1. CuGaSeS (Cc): HSE06 + spin-orbit coupling S (undoped, τ ∝ 1/DOS, 900 K) -959 uV/K
2. SrRuO5 (P2_1/c, no. 14): r²SCAN magnetization M 0.29 μB per atom